First-principles data

Q: What does r2SCAN+U give for the (100) surface of CuMnSbO6 (space group P42nm) (ending in 3 O over CuMnSb, pattern: 1 of 2 that end so)?
A: The surface energy per unit area is 1.26 J/m^2.